DFT results

When PtAgAu6 (P4/mmm) is calculated with r2SCAN meta-GGA, the states at Fermi level with spin-orbit coupling is 0.29 per eV per atom.
When V2CoPt2 (C2/m) is calculated with r2SCAN meta-GGA, the states at Fermi level with spin-orbit coupling is 0.68 per eV per atom and the cohesive energy with spin-orbit coupling is 5.26 eV/atom.
We ran r2SCAN meta-GGA on La2InSn2 (P4/mbm) and found that its states at Fermi level with spin-orbit coupling is 0.55 per eV per atom.
When Ba₂GeSe₅Te (Cmc2₁) is calculated with r2SCAN+rVV10, the states at Fermi level with spin-orbit coupling is 0.12 per eV per atom.
When Ag₈Ga₂Sn (Imm2) is calculated with r2SCAN meta-GGA, the states at Fermi level with spin-orbit coupling is 0.27 per eV per atom.
When MnPd6Au2 (C2/m) is calculated with r2SCAN meta-GGA, the states at Fermi level with spin-orbit coupling is 0.66 per eV per atom.
We ran r2SCAN meta-GGA on Y5PtSe4 (I4/mmm) and found that its states at Fermi level with spin-orbit coupling is 0.45 per eV per atom.
When GaTa₂Zr (Cmcm) is calculated with r2SCAN meta-GGA, the states at Fermi level with spin-orbit coupling is 0.86 per eV per atom.